DFT results

Q: What does r²SCAN give for ordered Na0.5Li0.5NbS2 in P-3m1, no. 164?
A: The bulk modulus K is 85 GPa.

Task: estimate the r²SCAN result for Li4Zn(NH2)6 in C222_1, no. 20.
Answer: bulk modulus K 22 GPa